{"formula": "C14H18Br2At2N2", "sg": "P-1", "xc": "r2SCAN+D4", "unit cell volume (38 atoms) [Å³]": 473.0, "volume per atom [Å³]": 12.45}
{"formula": "PdPtGe₂", "sg": "P2₁/m, No. 11", "xc": "GGA-PBEsol", "cell volume V (Z = 2) [Å³]": 128.1}